## tetragonal lithium thallium copper selenide (LiTl2CuSe4) (I-4)
r²SCAN+rVV10 results
E above hull: 9 meV per atom
E_coh: 3.15 eV/atom
Fermi-level density of states: 0.003 per eV per atom
bare Sommerfeld coefficient: 0.056 mJ/(mol K²)
mass density: 6.36 g/cc
formation energy with SOC: -0.491 eV/atom

## Sc4PdCu2Zn (R-3m)
r2SCAN meta-GGA results
E above hull: 2 meV per atom
E_coh: 4.15 eV/atom
Fermi-level density of states: 0.57 per eV per atom
bare Sommerfeld coefficient: 10.72 mJ/(mol K²)
mass density: 5.65 g/cc

## monoclinic La2Ni2GaAl intermetallic (Pm)
r2SCAN meta-GGA results
E above hull: 47 meV per atom
E_coh: 4.46 eV/atom
Fermi-level density of states: 0.75 per eV per atom
bare Sommerfeld coefficient: 10.68 mJ/(mol K²)
mass density: 6.86 g/cc

## Ca2ScPt4Ge3 (P-4m2)
r2SCAN meta-GGA results
E above hull: 58 meV per atom
E_coh: 5.21 eV/atom
Fermi-level density of states: 0.56 per eV per atom
bare Sommerfeld coefficient: 13.3 mJ/(mol K²)
mass density: 9.74 g/cc
formation energy with SOC: -0.941 eV/atom

## monoclinic lanthanum iron silicide (La2FeSi2) (C2/m)
r2SCAN meta-GGA results
E above hull: 69 meV per atom
E_coh: 4.95 eV/atom
Fermi-level density of states: 0.52 per eV per atom
bare Sommerfeld coefficient: 6.10 mJ/(mol K²)
mass density: 5.64 g/cc

## tetragonal strontium copper silver arsenide (SrCuAgAs2) (P4/nmm)
r2SCAN meta-GGA results
E above hull: 78 meV per atom
E_coh: 3.37 eV/atom
Fermi-level density of states: 0.27 per eV per atom
bare Sommerfeld coefficient: 3.15 mJ/(mol K²)
mass density: 6.62 g/cc

## Mg2Ag3Ga8 (C2/m)
r2SCAN meta-GGA results
E above hull: 125 meV per atom
E_coh: 2.63 eV/atom
Fermi-level density of states: 0.32 per eV per atom
bare Sommerfeld coefficient: 9.8 mJ/(mol K²)
mass density: 6.25 g/cc

## hexagonal titanium phosphide (Ti5P3) (P63/mcm)
r2SCAN meta-GGA results
E above hull: 33 meV per atom
E_coh: 5.40 eV/atom
Fermi-level density of states: 0.87 per eV per atom
bare Sommerfeld coefficient: 16.40 mJ/(mol K²)
mass density: 4.77 g/cc
lab value: density 4.82 g/cm³ (X-ray)

## tetragonal YSc3Pd4 intermetallic (P4/mmm)
r2SCAN meta-GGA results
E above hull: 27 meV per atom
E_coh: 4.96 eV/atom
Fermi-level density of states: 0.59 per eV per atom
bare Sommerfeld coefficient: 11.20 mJ/(mol K²)
mass density: 7.18 g/cc

## monoclinic gold tin fluoride (AuSnF) (C2)
r2SCAN meta-GGA results
E above hull: 70 meV per atom
E_coh: 3.70 eV/atom
Fermi-level density of states: 0.20 per eV per atom
bare Sommerfeld coefficient: 1.41 mJ/(mol K²)
mass density: 9.43 g/cc
formation energy with SOC: -1.175 eV/atom

## TaRuGa (P-62m)
r2SCAN meta-GGA results
E above hull: 119 meV per atom
E_coh: 6.13 eV/atom
Fermi-level density of states: 0.26 per eV per atom
bare Sommerfeld coefficient: 1.86 mJ/(mol K²)
mass density: 12.65 g/cc
formation energy with SOC: -0.433 eV/atom

## rhombohedral CGe3Te4Y8 (R-3m)
r²SCAN+rVV10 results
E above hull: 42 meV per atom
E_coh: 5.35 eV/atom
Fermi-level density of states: 0.08 per eV per atom
bare Sommerfeld coefficient: 2.9 mJ/(mol K²)
mass density: 5.77 g/cc
formation energy with SOC: -1.307 eV/atom

## Zr2Co2Al (Immm)
r2SCAN meta-GGA results
E above hull: 68 meV per atom
E_coh: 5.26 eV/atom
Fermi-level density of states: 0.62 per eV per atom
bare Sommerfeld coefficient: 7.25 mJ/(mol K²)
mass density: 6.84 g/cc

## Ni9Sn2Ge (P4/mmm)
r2SCAN meta-GGA results
E above hull: 9 meV per atom
E_coh: 4.52 eV/atom
Fermi-level density of states: 0.46 per eV per atom
bare Sommerfeld coefficient: 13.1 mJ/(mol K²)
mass density: 9.63 g/cc
formation energy with SOC: -0.161 eV/atom

## cubic Fe (Fd-3m)
r2SCAN meta-GGA results
E above hull: 128 meV per atom
E_coh: 4.54 eV/atom
Fermi-level density of states: 0.21 per eV per atom
bare Sommerfeld coefficient: 0.49 mJ/(mol K²)
mass density: 7.53 g/cc
lab value: Fe (bcc, Im-3m): cohesive energy 4.28 eV per atom (extrapolated to 0 K); Fe (cubic): density 7.87 g/cm³; Fe (phase not stated): Sommerfeld coefficient 5 mJ/(mol K²) (1 to 20 K)

## La6SbAs2Te3 (C2/m)
r²SCAN+rVV10 results
E above hull: 8 meV per atom
E_coh: 5.32 eV/atom
Fermi-level density of states: 0.42 per eV per atom
bare Sommerfeld coefficient: 11.9 mJ/(mol K²)
mass density: 6.34 g/cc
formation energy with SOC: -1.836 eV/atom

## cubic La4CoGa12 intermetallic (Im-3m)
r2SCAN meta-GGA results
E above hull: 130 meV per atom
E_coh: 3.73 eV/atom
Fermi-level density of states: 0.41 per eV per atom
bare Sommerfeld coefficient: 16.5 mJ/(mol K²)
mass density: 6.95 g/cc

## orthorhombic EuPdTl2 intermetallic (Cmcm)
r2SCAN meta-GGA results
E above hull: 0.0 meV per atom
E_coh: 3.11 eV/atom
Fermi-level density of states: 0.62 per eV per atom
bare Sommerfeld coefficient: 5.88 mJ/(mol K²)
mass density: 11.11 g/cc
formation energy with SOC: -0.528 eV/atom

## YCo4Ge2 (P42/mnm)
r2SCAN meta-GGA results
E above hull: 101 meV per atom
E_coh: 4.69 eV/atom
Fermi-level density of states: 0.60 per eV per atom
bare Sommerfeld coefficient: 9.94 mJ/(mol K²)
mass density: 7.88 g/cc

## hexagonal C2Nb4PSn (P-6m2)
r2SCAN meta-GGA results
E above hull: 13 meV per atom
E_coh: 6.65 eV/atom
Fermi-level density of states: 0.43 per eV per atom
bare Sommerfeld coefficient: 8.00 mJ/(mol K²)
mass density: 7.64 g/cc
formation energy with SOC: -0.696 eV/atom

## orthorhombic SrHgAl intermetallic (Imm2)
r2SCAN meta-GGA results
E above hull: 0.0 meV per atom
E_coh: 2.41 eV/atom
Fermi-level density of states: 0.41 per eV per atom
bare Sommerfeld coefficient: 2.88 mJ/(mol K²)
mass density: 6.65 g/cc
formation energy with SOC: -0.508 eV/atom

## orthorhombic scandium niobium phosphide (ScNbP) (Pnma)
r2SCAN meta-GGA results
E above hull: 0.0 meV per atom
E_coh: 5.78 eV/atom
Fermi-level density of states: 0.42 per eV per atom
bare Sommerfeld coefficient: 3.00 mJ/(mol K²)
mass density: 5.47 g/cc

## Mg5Pt2 (Ibam)
r2SCAN meta-GGA results
E above hull: 11 meV per atom
E_coh: 3.50 eV/atom
Fermi-level density of states: 0.38 per eV per atom
bare Sommerfeld coefficient: 6.30 mJ/(mol K²)
mass density: 6.69 g/cc
formation energy with SOC: -0.637 eV/atom

## hexagonal Cr4GeN2Sn (P-6m2)
r2SCAN meta-GGA results
E above hull: 120 meV per atom
E_coh: 4.15 eV/atom
Fermi-level density of states: 0.13 per eV per atom
bare Sommerfeld coefficient: 2.56 mJ/(mol K²)
mass density: 7.00 g/cc
formation energy with SOC: -0.315 eV/atom